Calculated properties

MoO2F2 in Pmc21 / rVV10 / unit cell volume (10 atoms): 202.1 Å³ / volume per atom: 20.21 Å³
CoPt2Ni9 in P-3m1 / r²SCAN / unit cell volume (Z = 1): 138.7 Å³
TaI3Br in C2/m / r²SCAN+D3(BJ) / cell volume V: 693.5 Å³ / number of formula units Z: 4
tetragonal TaW2 in I4/mmm / r²SCAN / cell volume (Z = 2): 98.88 Å³
α-mercury(II) sulfide / r²SCAN / volume of the conventional unit cell (6 atoms): 152.5 Å³
gamma-TeO2 in P212121 / HSE / unit cell volume (12 atoms): 196.6 Å³ / volume per atom: 16.38 Å³
rhombohedral GaPTe2 in R-3m / AM05 / unit-cell volume (hexagonal axes, Z = 3): 283.9 Å³
tetragonal BLaPt in I41md / r²SCAN / conventional cell volume: 225.4 Å³ / number of atoms in the cell: 12
rhombohedral Li8PbO6 (octalithium plumbate) in R-3 / SevenNet-0 (machine-learned potential) / unit cell volume (hexagonal axes): 431.0 Å³ / number of atoms in the cell: 45 / volume per atom: 9.577 Å³
hexagonal CCaFKO3 in P-6m2 / PET-OMAD-S+D3(BJ) (machine-learned potential) / cell volume: 96.24 Å³ / number of formula units Z: 1 / volume per atom: 13.75 Å³
monoclinic AgMoO6P in P21/c / r²SCAN / volume of the unit cell (72 atoms): 914.4 Å³
orthorhombic Ge3La2Pt2Si in Amm2 / r²SCAN / unit cell volume: 333.1 Å³ / number of formula units Z: 2
trigonal AcKLi2Sb2 in P-3m1 / r²SCAN+rVV10 / unit cell volume (Z = 1): 179.5 Å³
trigonal Al2AuPt3Y2 in P3m1 / PET-OMat-S (machine-learned potential) / unit cell volume: 154.3 Å³ / number of atoms in the cell: 8
Cs2Mg2SbBi in P4mm / vdW-DF / unit cell volume: 240.2 Å³ / number of atoms in the cell: 6 / volume per atom: 40.03 Å³
Mg2SeTe in P3m1 / mBEEF / unit-cell volume (4 atoms): 119.2 Å³